We ran r2SCAN, harmonic, at constant volume on MoCa3O6 (space group R-3) and found that its harmonic heat capacity CV at 298 K (r2SCAN) is 195 J/(mol K).
When the (010) surface plane of Al4RhIr (space group C2/m) (3.6 Å film) is calculated with PBEsol+DMFT, the γel is 4.002 mJ/(mol K²).
When AlGa3Zn3 (space group R-3) is calculated with r²SCAN, the E_hull is 94 meV atom⁻¹, the atomisation energy per atom is 2.27 eV/atom, the total density of states (TDOS) at EF is 0.33 per eV per atom, the bare Sommerfeld coefficient is 5.39 mJ/(mol K²) and the calculated density is 6.45 g/cc.
We ran r2SCAN+rVV10, harmonic, at constant volume on 1T'-molybdenum(IV) telluride (MoTe2) and found that its harmonic heat capacity CV at 298 K (r2SCAN) is 71.1 J/(mol K).
We ran PBEsol+DMFT on Ir3Cr (space group Pm-3m) (+1% uniaxial strain along [111]) and found that its γel is 18.412 mJ/(mol K²).
We ran GGA-PBEsol on PbSnTe2 (space group P4/mmm) and found that its average linear thermal expansion coefficient at room temperature is 21.55 ×10⁻⁶ K⁻¹, its Grüneisen coefficient at a temperature of 300 K is 2.421, its constant-pressure heat capacity (Cp) at room temperature is 103.24 J/(mol K) and its entropy at 298.15 K is 211.48 J/(mol K).
We ran PBEsol+DMFT on AgCuNi12Zn2 (space group Cmmm) (-2.25% biaxial strain in the (001) plane) and found that its γel is 157.26 mJ/(mol K²).
We ran r²SCAN on Sc2WMn5B2 (space group P4/mbm) and found that its E_hull is 107 meV atom⁻¹, its atomisation energy per atom is 4.67 eV/atom, its total density of states (TDOS) at EF is 0.49 per eV per atom, its bare Sommerfeld coefficient is 11.5 mJ/(mol K²), its calculated density is 7.37 g/cc and its SOC-corrected formation energy is -0.210 eV/atom.
When Zn2Ni4Sr3 (space group C2/m) is calculated with r²SCAN, the E_hull is 33 meV atom⁻¹, the atomisation energy per atom is 3.11 eV/atom, the total density of states (TDOS) at EF is 0.51 per eV per atom, the bare Sommerfeld coefficient is 10.80 mJ/(mol K²) and the calculated density is 5.65 g/cc.
When Co2Ru3Si5 (space group R-3m) is calculated with PBEsol+DMFT, the γel is 37.35 mJ/(mol K²).
When Co8FeSc3 (space group R3m) is calculated with r²SCAN, the E_hull is 40 meV atom⁻¹, the atomisation energy per atom is 4.75 eV/atom, the total density of states (TDOS) at EF is 0.99 per eV per atom, the bare Sommerfeld coefficient is 28.0 mJ/(mol K²) and the calculated density is 6.97 g/cc.
We ran r2SCAN, quasi-harmonic to first order, at constant pressure, with the electrons' part, if any on Sn2ZnMgO6 (space group R3) and found that its heat capacity at constant pressure at room temperature (r2SCAN) is 193 J/(mol K).